Computed values

formula	space group	case	method	remark	result
Cd3S2Te	R3m	-	DFT (PBEsol)	-	minimum optical phonon frequency ω_min at the Γ point (imaginary modes negative) 27.73 cm⁻¹; lattice thermal conductivity (κxx + κyy + κzz)/3 at 300 K 4.199 W/(m·K); phonon thermal conductivity perpendicular to the c-axis at 300 K 4.582 W/(m·K); phonon thermal conductivity along the c-axis at 300 K 3.433 W/(m·K); directionally averaged lattice thermal conductivity at 300 K without isotope scattering 4.283 W/(m·K)
Co2NbZr2	Immm	+1.2% biaxial strain in the (001) plane	DFT (PBEsol)	-	minimum optical phonon frequency ω_min at the Γ point (imaginary modes negative) 122.3 cm⁻¹
GaAlZn2Ag2S6	P1	-	PET-MAD-S 1.6 (machine-learned potential)	-	minimum optical phonon frequency ω_min at the Γ point (imaginary modes negative) 41.28 cm⁻¹
Ag2Cu	P4/nmm	-	HSE06 hybrid DFT	-	minimum optical phonon frequency ω_min at the Γ point (imaginary modes negative) 60.33 cm⁻¹
chalcopyrite copper aluminum selenide	-	+1% biaxial strain in the (100) plane	DFT (PBEsol)	-	minimum optical phonon frequency ω_min at the Γ point (imaginary modes negative) 62.15 cm⁻¹
Sc4Ba3O9	R-3	-	r2SCAN meta-GGA	-	minimum optical phonon frequency ω_min at the Γ point (imaginary modes negative) 60.90 cm⁻¹; orientationally averaged electronic relative permittivity εr,∞ 4.325; direction-averaged n(0) 2.080; optical anisotropy Δn (ne − no) 0.055
In5SbAlN7	R3m	-	PET-OMAD-S (machine-learned potential)	-	minimum optical phonon frequency ω_min at the Γ point (imaginary modes negative) -68.91 cm⁻¹
GaSbO3	R3m	-	DFT (PBEsol)	-	minimum optical phonon frequency ω_min at the Γ point (imaginary modes negative) 174.6 cm⁻¹; orientationally averaged electronic relative permittivity εr,∞ 5.188; direction-averaged n(0) 2.278; optical anisotropy Δn (ne − no) -0.115
FrCsPb2F6	Fm-3m	-2.4% biaxial strain in the (111) plane	PET-MAD-S 1.6 (machine-learned potential)	-	minimum optical phonon frequency ω_min at the Γ point (imaginary modes negative) -61.25 cm⁻¹
NiMgP	P63/mmc	-	DFT (PBEsol)	-	minimum optical phonon frequency ω_min at the Γ point (imaginary modes negative) 80.15 cm⁻¹
CuCa8	Fm-3m	-	PET-OMat-S (machine-learned potential)	-	minimum optical phonon frequency ω_min at the Γ point (imaginary modes negative) 65.78 cm⁻¹
Ti2CuAs3	P-4m2	-	DFT (PBEsol)	-	minimum optical phonon frequency ω_min at the Γ point (imaginary modes negative) 87.57 cm⁻¹
InGaAl2Sb4	Cm	-	HSE06 hybrid DFT	-	minimum optical phonon frequency ω_min at the Γ point (imaginary modes negative) 42.81 cm⁻¹
Ga5InP4As2	P3m1	-	DFT (PBEsol)	-	minimum optical phonon frequency ω_min at the Γ point (imaginary modes negative) 35.56 cm⁻¹
FeO4	I-42m	at 6 GPa	optB88-vdW	-	minimum optical phonon frequency ω_min at the Γ point (imaginary modes negative) 134.4 cm⁻¹
CaCu2Zn2	I4/mmm	-	HSE12	-	minimum optical phonon frequency ω_min at the Γ point (imaginary modes negative) 91.03 cm⁻¹
Al2InYN4	C2/m	-	PET-OMat-S (machine-learned potential)	-	minimum optical phonon frequency ω_min at the Γ point (imaginary modes negative) 136.1 cm⁻¹
HgMg5S3Se3	P3m1	-	PET-OMat-S+D3(BJ) (machine-learned potential)	-	minimum optical phonon frequency ω_min at the Γ point (imaginary modes negative) 21.48 cm⁻¹
Zn3Be2Se4Te	R3m	-2% biaxial strain in the (11-20) plane	DFT (PBEsol)	-	minimum optical phonon frequency ω_min at the Γ point (imaginary modes negative) 38.38 cm⁻¹
NiGaO3	P63/mmc	-1% biaxial strain in the (11-20) plane	SevenNet-0 (machine-learned potential)	-	minimum optical phonon frequency ω_min at the Γ point (imaginary modes negative) 63.72 cm⁻¹
Ba4N2HCl	R-3m	-	r2SCAN meta-GGA	-	minimum optical phonon frequency ω_min at the Γ point (imaginary modes negative) 25.71 cm⁻¹; orientationally averaged electronic relative permittivity εr,∞ 5.278; direction-averaged n(0) 2.297
Al4ZnTi5	P4/mmm	-	PET-MAD-S 1.6 (machine-learned potential)	-	minimum optical phonon frequency ω_min at the Γ point (imaginary modes negative) 80.33 cm⁻¹
AlGa3PAs3	Amm2	+0.75% biaxial strain in the (001) plane	PBEsol+D3(BJ)	-	minimum optical phonon frequency ω_min at the Γ point (imaginary modes negative) 56.49 cm⁻¹
AlSCl	P3m1	+0.5% uniaxial strain along [1-100]	rVV10	-	minimum optical phonon frequency ω_min at the Γ point (imaginary modes negative) 75.96 cm⁻¹
GaSc5N6	Pmmm	-	PET-OMAD-S (machine-learned potential)	-	minimum optical phonon frequency ω_min at the Γ point (imaginary modes negative) 94.39 cm⁻¹
Al2In3P4Sb	Imm2	+1.6% uniaxial strain along [100]	SevenNet-0 (machine-learned potential)	-	minimum optical phonon frequency ω_min at the Γ point (imaginary modes negative) 45.12 cm⁻¹
ZnTi2N MAX phase	-	+2.4% uniaxial strain along [1-100], other dimensions held	r2SCAN meta-GGA	-	minimum optical phonon frequency ω_min at the Γ point (imaginary modes negative) 82.16 cm⁻¹
AlGa2AsSb2	P3m1	-	r2SCAN meta-GGA	-	minimum optical phonon frequency ω_min at the Γ point (imaginary modes negative) 46.20 cm⁻¹; lattice thermal conductivity (κxx + κyy + κzz)/3 at 300 K 20.96 W/(m·K); phonon thermal conductivity perpendicular to the c-axis at 300 K 22.30 W/(m·K); phonon thermal conductivity along the c-axis at 300 K 18.29 W/(m·K); directionally averaged lattice thermal conductivity at 300 K without isotope scattering 21.35 W/(m·K)
anatase titanium(IV) oxide	-	-	DFT (PBEsol)	doubtful: the differences between the cells may be largely numerical noise or rounding	minimum optical phonon frequency ω_min at the Γ point (imaginary modes negative) 134.3 cm⁻¹
Al4PAsSb2	P3m1	-	r2SCAN meta-GGA	-	minimum optical phonon frequency ω_min at the Γ point (imaginary modes negative) 45.81 cm⁻¹; lattice thermal conductivity (κxx + κyy + κzz)/3 at 300 K 28.94 W/(m·K); phonon thermal conductivity perpendicular to the c-axis at 300 K 33.99 W/(m·K); phonon thermal conductivity along the c-axis at 300 K 18.85 W/(m·K); directionally averaged lattice thermal conductivity at 300 K without isotope scattering 29.34 W/(m·K)
SiAsS	P-1	-	DFT-LDA	doubtful: it relaxed to a cell whose proportions differ from the given one's by over 8%	minimum optical phonon frequency ω_min at the Γ point (imaginary modes negative) 109.0 cm⁻¹
AuCuBa2O4	P4/mmm	-3% biaxial strain in the (100) plane	r2SCAN meta-GGA	-	minimum optical phonon frequency ω_min at the Γ point (imaginary modes negative) 73.45 cm⁻¹